crystalline Nb3ZrC4 on amorphous ZrO2 with 7 O/nm² between them / r2SCAN with HSE06 band edges (remark: a learned potential made the glass; doubtful) / hole barrier: 3.858 eV
CsLaO12P4 (space group P21, #4) / HSE06 / theoretical least direct gap: 7.18 eV / theoretical band gap with spin-orbit coupling: 7.09 eV